## La4Au2O9 (Pbcn, orthorhombic)
r²SCAN results
ΔE_hull: 7 meV atom⁻¹
atomization energy per atom: 5.84 eV per atom
crystallographic density Dx: 7.79 g/cm3
formation enthalpy with spin-orbit coupling: -2.649 eV per atom

## Ag3NbSe2S2 (Cmm2)
r2SCAN+rVV10 results
ΔE_hull: 60 meV atom⁻¹
atomization energy per atom: 3.95 eV per atom
crystallographic density Dx: 4.79 g/cm3

## C13H10FNO (P-1)
r2SCAN+rVV10 results
ΔE_hull: 219 meV atom⁻¹
atomization energy per atom: 5.26 eV per atom
crystallographic density Dx: 1.52 g/cm3

## lithium propionate (P21/c, monoclinic)
r2SCAN+rVV10 results
ΔE_hull: 58 meV atom⁻¹
atomization energy per atom: 4.59 eV per atom
crystallographic density Dx: 1.36 g/cm3